Simulation summary

1. Pd2Pt2P [Ccc2]: r2SCAN formation energy relative to the convex hull 25 meV per atom, cohesive energy (E$_{coh}$) 4.94 eV atom⁻¹, N(E$_F$) 0.55 per eV per atom, Sommerfeld constant without mass enhancement 6.45 mJ/(mol K²), density 14.22 g cm⁻³, ΔH$_f$ (incl. SOC) -0.334 eV atom⁻¹
2. Co3Ga2Al2 [R-3m], (0001) surface, 6.4 Å film: PBEsol+DMFT electronic specific heat coefficient 13.965 mJ/(mol K²)
3. Sc5ZrZn3 [P63/mcm]: r2SCAN formation energy relative to the convex hull 60 meV per atom, cohesive energy (E$_{coh}$) 3.59 eV atom⁻¹, N(E$_F$) 0.65 per eV per atom, Sommerfeld constant without mass enhancement 13.77 mJ/(mol K²), density 4.65 g cm⁻³
4. Ca$_2$GeSi$_2$ [C2/m]: r2SCAN formation energy relative to the convex hull 96 meV per atom, cohesive energy (E$_{coh}$) 3.94 eV atom⁻¹, N(E$_F$) 0.25 per eV per atom, Sommerfeld constant without mass enhancement 3.00 mJ/(mol K²), density 3.06 g cm⁻³